{"compound": "Ba4Sn3O10", "space_group": "I4/mmm", "system": "N-for-O substitution (NO), on the 4c site with fractional coordinates (0, 0.5, 0)", "method": "r2SCAN with HSE06 band edges", "zero phonon line (hole capture at charge -1) [eV]": 2.31, "relaxation energy (hole capture at charge -1) [eV]": 0.86, "mean phonon energy (hole capture at charge -1) [meV]": 47, "lower bound on the Huang Rhys factor (hole capture at charge -1)": 18.3, "classical barrier to nonradiative capture (hole capture at charge -1) [eV]": 0.60, "emission peak if radiative (hole capture at charge -1) [eV]": 1.44}
{"compound": "CrTaO4", "space_group": "P2/c", "method": "r2SCAN+U", "net magnetic moment [μB/atom]": 0.00}
{"compound": "ZrPt2S4Se2", "space_group": "P3m1", "method": "rev-vdW-DF2", "formation energy [eV/atom]": -0.80}
{"compound": "Ir2Pt6BeSi3", "space_group": "Cmmm", "method": "r2SCAN", "shear modulus [GPa]": 83, "Young's modulus [GPa]": 224}
{"compound": "Cs2PdAt2Cl4", "space_group": "I4/mmm", "method": "r2SCAN+rVV10", "mean Bader charge (Cs) [e]": 0.86, "mean Bader charge (Pd) [e]": 0.64, "mean Bader charge (At) [e]": -0.05, "mean Bader charge (Cl) [e]": -0.57}
{"compound": "(100)-oriented CaLaBi6 surface", "space_group": "P4/mmm", "system": "terminated by 4 Bi over CaLaBi2", "method": "r2SCAN+rVV10", "work function [eV]": 4.43}
{"compound": "non-crystalline O0.6667Zr0.3333", "system": "Re-for-Zr substitution (ReZr), site-averaged, E_F at the VBM, relative to hcp Re and ω-Zr", "method": "r2SCAN", "remark": "the same calculation in HSE06 failed its lab check; a learned potential made the glass", "formation energy (charge +3) [eV]": 2.31, "formation energy (charge +2) [eV]": 3.51, "formation energy (charge +1) [eV]": 5.46, "formation energy (charge 0) [eV]": 7.87, "formation energy (charge -1) [eV]": 11.17}
{"compound": "SrZnNCl", "space_group": "Cm", "method": "HSE06", "calculated band gap [eV]": 2.52}
{"compound": "Ti3Zn2Ga", "space_group": "P-3m1", "method": "LDA", "density of states within about 0.2 eV of the Fermi level [states/eV per atom]": 0.924}
{"compound": "h-W2N3", "method": "HSE03", "calculated band gap [eV]": 0.00}
{"compound": "CaPd5Bi2", "space_group": "I4/mmm", "method": "r2SCAN", "colour CIELAB (L*)": 82, "colour CIELAB (a*)": 2, "colour CIELAB (b*)": 7, "colour CIELAB (C*)": 7}
{"compound": "Mg2AuBi", "space_group": "P4/mmm", "method": "r2SCAN", "wavelength (dip in reflectance) [nm]": 440, "reflectance (dip in reflectance) [%]": 63}
{"compound": "LiTaFeGe", "space_group": "F-43m", "system": "iron-57 Mössbauer spectra", "method": "r2SCAN", "isomer shift against α-iron (Fe) [mm/s]": 0.00, "quadrupole splitting (Fe) [mm/s]": 0.00}
{"compound": "ScCo5", "space_group": "P6/mmm", "method": "r2SCAN", "volume [Å³/atom]": 12.9}
{"compound": "NaCaBi", "space_group": "F-43m", "method": "r2SCAN50", "calculated band gap [eV]": 3.43}
{"compound": "Ti3N2", "space_group": "P-3m1", "method": "r2SCAN", "absorption of a small sphere in water (400 to 700 nm) [μm²/μm³]": 18, "absorption of a small sphere in water (700 to 1350 nm) [μm²/μm³]": 4.6}
{"compound": "film of Ni3S2(10-11) [R32] on K2S3(100) [Cmc2_1]", "method": "r2SCAN+rVV10", "remark": "this method failed a lab check: work of separation", "work of separation [J/m²]": 0.65}
{"compound": "K2VBr4F2", "space_group": "I4/mmm", "method": "r2SCAN+U+rVV10", "mean electron effective mass [m_e]": 18.00}
{"compound": "Ba2Y2O5", "space_group": "C2/m", "method": "SCAN", "remark": "doubtful: it includes the strain energy of another functional's geometry", "formation energy [eV/atom]": -3.44}
{"compound": "Sr3Lu2Ag2O5Se2", "space_group": "I4/mmm", "system": "using the Sr3Sc2Ag2O5Se2 cell parameters", "method": "r2SCAN", "calculated smallest direct gap [eV]": 1.746}
{"compound": "amorphous Si0.9Al0.1O1.95/GaN heterojunction", "method": "r2SCAN with hybrid band edges", "remark": "a learned potential made the glass", "hole barrier [eV]": 1.80}
{"compound": "SrFeO2Br", "space_group": "C2/m", "method": "r2SCAN+U", "hole mass (along b) [m_e]": 18, "hole mass (at 3° from a) [m_e]": 27}
{"compound": "PbGeS3", "space_group": "P2_1/c", "method": "HSE06", "calculated band gap [eV]": 2.70, "measured": "band gap 2.4 eV (monoclinic)"}
{"compound": "C22H22CuN8O4", "space_group": "P-1", "method": "HSE06", "calculated band gap [eV]": 3.60}